monoclinic Ir2CoNi [#12] was studied in SevenNet-l3i5 (machine-learned potential), where its lowest zone-centre optic mode frequency (negative when imaginary) equals 84.18 cm^-1.
Within r2SCAN+U, triclinic MnInF4 [#2] is found to have an energy separation to the next valence band of the same spin of 0.22 eV.
monoclinic K2Cd3O4 [#15] was studied in DFT-r2SCAN, where its V_zz(K) equals 1.92 ×10²¹ V/m², its quadrupole asymmetry parameter for potassium equals 0.57, its K quadrupolar coupling constant C_Q (absolute value) equals 2.81 MHz and its max. NQR freq. (K) equals 1.48 MHz.
Cl substituting for Se (site 2 of 9) in a sheet of HfSn4SSe9 (1 in 18) was studied in r2SCAN+rVV10, where its calculated largest energy gap near the Fermi level equals 0.641 eV and its calculated E_gap (HOMO-LUMO) equals 0.000 eV.
Within r2SCAN+SOC, conduction electrons in orthorhombic Y3AlC3 [#51] (remark: The undoped crystal's own electrons and holes change the coefficient by 10 μV/K or more up to 10²¹ per cm³ at 300 K, up to 10²¹ at 600 K and up to 10²¹ at 900 K, and the second set's often at heavier doping and lower temperature too. Those values, of which some even have their sign reversed, hang on the overlap, and on giving electrons and holes the same relaxation time. r2SCAN can close a real gap. HSE06 gives these bands no gap) is found to have a 600 K Seebeck coefficient when doped to 1e+19 carriers per cubic centimeter of 1 uV/K, a 600 K Seebeck coefficient when doped to 1e+20 carriers per cubic centimeter of 1 uV/K and a 600 K Seebeck coefficient when doped to 1e+21 carriers per cubic centimeter of 4 uV/K.
The point defect O_i in amorphous Sn33.33O66.67 (at.%) was studied in DFT-HSE06 (remark: this method missed its lab check; a learned potential made the glass; only 3 of 6 sites gave a value), where its standard deviation over sites of the vertical charge transition level above the VBM, charge 0 to +1 equals 0.17 eV and its standard deviation over sites of the vertical charge transition level above the VBM, charge -2 to -1 equals 0.12 eV.
tetragonal SrZrO3 was studied in DFT-HSE06, where its calculated band gap equals 5.2 eV.
cubic NiSnGe [#216] was studied in PET-OMat-S (machine-learned potential) (remark: without LO-TO splitting), where its highest Γ-point phonon frequency equals 175 cm^-1.
TiIn2 [P4/mmm] was studied in DFT-r2SCAN, where its optical reflectivity R at 450 nm equals 49 %, its optical reflectivity R at 550 nm equals 49 %, its optical reflectivity R at 633 nm equals 46 % and its optical reflectivity R at 650 nm equals 46 %.
tetragonal BaRhAgSb2 [#129] was studied in DFT-HSE06, where its calculated band gap equals 0.0 eV.
The point defect La_i in orthorhombic LaGaO3 [#62] (in the growth that favours it most) was studied in r2SCAN with HSE06 band edges (remark: further charges may be stable), where its charge-state +3 formation energy (E_F at the VB maximum) equals 0.26 eV.
Within a dielectric-dependent hybrid+SOC, PbSnO3/Ba0.5Pb0.5Hf0.75Ti0.25O3 on Ba0.5Pb0.5Hf0.75Ti0.25O3(001) is found to have a valence band lineup (first layer measured from the second layer) of 0.0131 eV, a calculated bandgap of the first layer of 3.05 eV and a calculated bandgap of the second layer of 3.72 eV.
Within DFT-r2SCAN, triclinic La2Si2O7 [#1] is found to have a maximum longitudinal piezoelectric stress coefficient of 0.69 C m⁻², a largest longitudinal piezoelectric charge coefficient of 4.3 pC/N, a highest piezoelectric d constant for shear deformation of 6.4 pC/N, a magnitude of the hydrostatic piezoelectric strain constant of 2.6 pC/N, a maximum longitudinal piezoelectric voltage coefficient of 37.7 mV m/N and a maximum k_t² of 2.1 %.
Within DFT-r2SCAN, tetragonal V2FeNi [#123] is found to have a magnetic moment per atom of 0.5 μB/atom.
Within r2SCAN+SOC, tetragonal Ga4PN2Sb [#115] is found to have a density of states N(E) averaged over approximately E_F ± 0.2 eV of 0.237 states/eV per atom.
Within MACE-MPA-0 (machine-learned potential), orthorhombic Nb2Pt3 [#71] is found to have a formation energy per atom of -0.7 eV/atom.